formula, symmetry, system, method, result
MgLa2Cu2, P4/mbm, "(101) face, slab thickness = 7.0 Å", optPBE-vdW, density of states N(E) averaged over approximately EF ± 0.2 eV 1.101 states/eV per atom
ScHfIrAg, F-43m, in the unit cell of ScHfIrRh, HSE06, density of states N(E) averaged over approximately EF ± 0.2 eV 0.569 states/eV per atom; mean Fermi speed 4.403 10⁵ m/s